DFT results

Crystal; Symmetry; Method; Result
zirconium titanate; P-4m2, #115; SevenNet-l3i5 (machine-learned potential); "cell volume V 65.60 Å³; number of atoms in the cell 6; volume per atom 10.93 Å³"
MgCaNH; C2, #5; DFT (PBE); "unit cell volume 427.0 Å³; number of formula units Z 8"
RbIF2; P63/mmc, #194; PBEsol+D3(BJ); "cell volume V 219.8 Å³; number of formula units Z 2"
Fe10V2Dy; Immm, #71; DFT (r2SCAN); "volume of the conventional unit cell 348.1 Å³; number of formula units Z 2"
Pt4HfYSi2; P-6m2, #187; DFT (LDA); volume of the conventional unit cell (8 atoms) 133.2 Å³
Cd2KRbF6; P4/mmm, #123; SevenNet-l3i5 (machine-learned potential); "cell volume V 180.5 Å³; number of formula units Z 1"
ZnMg2SSe2; Cmc21, #36; DFT (r2SCAN); "cell volume V 572.7 Å³; number of formula units Z 4"
Bi2IrTe5; P-1; r2SCAN+rVV10; "cell volume 1045 Å³; number of atoms in the cell 32"